Task: estimate the r²SCAN+rVV10 result for SrCaPtAl (space group R3m).
Answer: energy above hull 76 meV/atom, cohesive energy 4.18 eV/atom, states at Fermi level 0.72 per eV per atom, unenhanced Sommerfeld coefficient 6.80 mJ/(mol K²), density 4.65 g/cm³ and formation energy with spin-orbit coupling -0.667 eV/atom

Q: What does r2SCAN give for orthorhombic Ta$_{2}$Nb$_{3}$Fe (space group Cmmm)?
A: The energy above hull is 74 meV/atom, the cohesive energy is 6.61 eV/atom, the states at Fermi level is 0.86 per eV per atom, the unenhanced Sommerfeld coefficient is 12.18 mJ/(mol K²), the density is 11.44 g/cm³ and the formation energy with spin-orbit coupling is 0.035 eV/atom.

Q: What does r2SCAN give for orthorhombic BaAg$_{2}$ZnSn (space group Imm2)?
A: The energy above hull is 62 meV/atom, the cohesive energy is 2.82 eV/atom, the states at Fermi level is 0.32 per eV per atom, the unenhanced Sommerfeld coefficient is 3.80 mJ/(mol K²), the density is 7.17 g/cm³ and the formation energy with spin-orbit coupling is -0.319 eV/atom.

Task: estimate the r2SCAN result for Pd16S7 (space group I-43m).
Answer: energy above hull 0.0 meV/atom, cohesive energy 4.07 eV/atom, states at Fermi level 0.68 per eV per atom, unenhanced Sommerfeld coefficient 36.6 mJ/(mol K²) and density 8.82 g/cm³

Task: estimate the r2SCAN result for tetragonal Hf$_{2}$Ni$_{9}$Cu (space group P4/mmm).
Answer: energy above hull 58 meV/atom, cohesive energy 5.16 eV/atom, states at Fermi level 0.54 per eV per atom, unenhanced Sommerfeld coefficient 15.4 mJ/(mol K²), density 10.95 g/cm³ and formation energy with spin-orbit coupling -0.285 eV/atom

Task: estimate the r2SCAN result for cubic Cu$_{8}$Se$_{5}$S (space group F-43m).
Answer: energy above hull 83 meV/atom, cohesive energy 3.47 eV/atom, states at Fermi level 0.21 per eV per atom, unenhanced Sommerfeld coefficient 7.0 mJ/(mol K²) and density 6.06 g/cm³

Task: estimate the r²SCAN+rVV10 result for tetragonal Bi$_{2}$Cu$_{2}$ScO$_{4}$Se$_{2}$ (space group I4/mmm).
Answer: energy above hull 8 meV/atom, cohesive energy 4.63 eV/atom, states at Fermi level 0.19 per eV per atom, unenhanced Sommerfeld coefficient 4.8 mJ/(mol K²), density 7.75 g/cm³ and formation energy with spin-orbit coupling -1.431 eV/atom

Task: estimate the r2SCAN result for orthorhombic LaCo$_{5}$ (space group Imma).
Answer: energy above hull 65 meV/atom, cohesive energy 4.55 eV/atom, states at Fermi level 0.78 per eV per atom, unenhanced Sommerfeld coefficient 11.04 mJ/(mol K²) and density 8.19 g/cm³
In experiments on LaCo5 (P6/mmm), the density is 8.03 g/cm³ (approximate).

Task: estimate the r2SCAN result for hexagonal PrPdSn (space group P-62m) (remark: 4f levels left out).
Answer: energy above hull 0.0 meV/atom, states at Fermi level 0.31 per eV per atom, unenhanced Sommerfeld coefficient 2.22 mJ/(mol K²), density 8.64 g/cm³ and formation energy with spin-orbit coupling -0.946 eV/atom

Task: estimate the r2SCAN result for rhombohedral BaNi$_{4}$P$_{2}$ (space group R-3m).
Answer: energy above hull 101 meV/atom, cohesive energy 4.53 eV/atom, states at Fermi level 0.87 per eV per atom, unenhanced Sommerfeld coefficient 14.35 mJ/(mol K²) and density 6.77 g/cm³

Task: estimate the r2SCAN result for Sc3Rh2 (space group P4/mmm).
Answer: energy above hull 32 meV/atom, cohesive energy 5.43 eV/atom, states at Fermi level 0.47 per eV per atom, unenhanced Sommerfeld coefficient 5.55 mJ/(mol K²) and density 6.21 g/cm³

Q: What does r2SCAN give for tetragonal YTiZn$_{2}$ (space group P4/mmm)?
A: The energy above hull is 78 meV/atom, the cohesive energy is 3.20 eV/atom, the states at Fermi level is 0.44 per eV per atom, the unenhanced Sommerfeld coefficient is 4.16 mJ/(mol K²) and the density is 5.91 g/cm³.